MnIrS3 [R-3] was studied in DFT (r2SCAN), where its calculated bandgap energy equals 0.0 eV.
Within DFT (r2SCAN), Sc4RhPt2 [R-3m] is found to have an elastic modulus c11 of 192 GPa, an elastic modulus c12 of 87.3 GPa, an elastic modulus c13 of 93.5 GPa, an elastic modulus c33 of 171 GPa, an elastic modulus c44 of 64.1 GPa and an elastic modulus c14 of 16.0 GPa.